Calculated properties

With r2SCAN meta-GGA, we obtain for Pt$_{4}$Pd (space group #87) a bulk modulus of 246 GPa.

When SrO2 (CaC2 type, I4/mmm) at ambient pressure is measured, a = 5.03 Å (larger face-centred tetragonal cell). When SrO2 (tetragonal, I4/mmm) at ambient pressure is measured, the density is 4.78 g/cm³ (298 K). With HSE06 hybrid DFT, we obtain for strontium dioxide (space group #139) (under 3 GPa) a lattice constant a of 3.515 Å, a lattice constant c of 6.598 Å, a density of 4.874 g/cm³, a mean distance to the nearest neighbour of 1.835 Å, a shortest distance from O to its first shell of neighbours of 1.471 Å and a longest distance from O to its first shell of neighbours of 1.471 Å.

With HSE12s, we obtain for Zn$_{2}$ScSbO$_{6}$ (space group #146) a mean electron effective mass of 0.35 m_e.

Calculations on Re on W's site next to a vacancy of S in 2H-WS2 (space group P63/mmc) with HSE06 hybrid DFT yield a transition level above valence band (+1/0) of 0.13 eV, a transition level below conduction band (+1/0) of 1.38 eV, a transition level above valence band (0/-1) of 0.92 eV and a transition level below conduction band (0/-1) of 0.59 eV.

With DFT (PBEsol), we obtain for rubidium on the potassium site in potassium hydrogen sulfide (space group R3m) (1 in 12) a substitution energy of 0.05 eV.

With rev-vdW-DF2, we obtain for a substitutional Hg impurity at the Ag site (Hg$_\text{Ag}$) in AgAuC$_{4}$N$_{4}$ (space group #13) (sublattice concentration 1/4) a net spin moment of the cell of 1.001 μB and a largest spin moment on one atom of 0.398 μB.

With r2SCAN meta-GGA, we obtain for Pd$_{3}$TiLa$_{2}$Sb$_{4}$ (space group #115) a log moment slope with log volume of 0.25 and a hydrostatic bulk modulus of 94.0 GPa.

Calculations on p-type conduction in pyrite-type palladium diarsenide with HSE06 + spin-orbit coupling yield a Seebeck coefficient at 600 K (doping 1e+18 per cm³) of 25 μV/K, a Seebeck coefficient at 600 K (doping 1e+19 per cm³) of 25 μV/K, a Seebeck coefficient at 600 K (doping 1e+20 per cm³) of 32 μV/K and a Seebeck coefficient at 600 K (doping 1e+21 per cm³) of 63 μV/K.

Calculations on mobile electrons in baddeleyite titanium(IV) oxide with HSE06 + spin-orbit coupling yield a Seebeck coefficient at 900 K (doping 1e+18 per cm³) of -853 μV/K, a Seebeck coefficient at 900 K (doping 1e+19 per cm³) of -654 μV/K, a Seebeck coefficient at 900 K (doping 1e+20 per cm³) of -456 μV/K and a Seebeck coefficient at 900 K (doping 1e+21 per cm³) of -259 μV/K.

Calculations on Rh$_{5}$GeSi$_{2}$ (space group #10) with r2SCAN meta-GGA yield a net magnetic moment of 0.00 μB/atom.

Calculations on BiAu$_{2}$Pd (space group #59) with r2SCAN meta-GGA yield an elastic constant (C11) of 158 GPa, an elastic constant (C12) of 103 GPa, an elastic constant (C13) of 102 GPa, an elastic constant (C22) of 171 GPa, an elastic constant (C23) of 96.8 GPa and an elastic constant (C33) of 103 GPa.

Calculations on Zn$_{3}$CdAs$_{2}$I$_{2}$ (space group #5) with HSE06 hybrid DFT yield a calculated least direct gap of 1.92 eV, a density of 5.01 g/cm³ and an energy above competing phases of 7 meV/atom.

Calculations on ZnHgLi$_{2}$Cl$_{6}$ (space group #146) with HSE06 hybrid DFT yield a calculated band gap of 3.57 eV.

Calculations on HfZr2Pd (space group P4/mmm) with PET-OMat-S (machine-learned potential) yield a formation energy of -0.36 eV/atom.

Calculations on half-Heusler NiTbSb (at a temperature of 600 K) with r2SCAN meta-GGA yield a frequency below which heat is carried in 100 nm grains (50%) of 82 cm-1 and a frequency below which heat is carried in 100 nm grains (90%) of 143 cm-1.

Calculations on Zr$_{3}$Hf (space group #25) with r2SCAN meta-GGA yield an interband ε2 (3 eV) of 18 and an interband ε2 (5 eV) of 8.4.

With r2SCAN meta-GGA, we obtain for SrLaMgTaO6 (space group P21) a volume of 12.7 Å³/atom.

Calculations on disilver tungstate (space group #34) with RPBE yield a volume of 16.1 Å³/atom.

Calculations on holes in TaRuAs (space group F-43m) with HSE06 + spin-orbit coupling yield a highest power factor over relaxation time (300 K) of 23 ×10¹⁰ W/(m K² s), a highest power factor over relaxation time (600 K) of 70 ×10¹⁰ W/(m K² s) and a highest power factor over relaxation time (900 K) of 120 ×10¹⁰ W/(m K² s).

With r2SCAN meta-GGA, we obtain for Ru$_{5}$Ta$_{3}$ (space group #55) a states at the Fermi level per eV per atom of its element (Ta 5d) of 0.18 and a states at the Fermi level per eV per atom of its element (Ru 4d) of 0.36.

With r2SCAN meta-GGA, we obtain for the (010) face of Pd$_{2}$Sc$_{7}$Te$_{2}$ (space group #44) a work function of 3.70 eV.

With r2SCAN+U, we obtain for Fe$_{2}$DyBaO$_{5}$ (space group #51) a bulk over shear modulus of 2.25, a longitudinal sound speed of 5.70 km/s, a transverse sound speed of 3.01 km/s, a mean sound speed of 3.37 km/s, a Debye temperature of 426 K and a minimum lattice thermal conductivity of 1.2 W/(m K).

With r2SCAN meta-GGA, we obtain for ZnCoY$_{3}$ (space group #2) an elastic constant (C24) of 7.9 GPa, an elastic constant (C25) of -2.7 GPa, an elastic constant (C26) of 2.0 GPa, an elastic constant (C34) of -7.3 GPa, an elastic constant (C35) of 0.4 GPa and an elastic constant (C36) of -2.8 GPa.

With r2SCAN meta-GGA, we obtain for Ag$_{3}$Ru (space group #187) (in the RuRh$_{3}$ lattice) a density of states within about 0.2 eV of the Fermi level of 0.442 states/eV per atom, a mean Fermi velocity of 7.129 10⁵ m/s and a spin polarisation near the Fermi level of -29.56 %.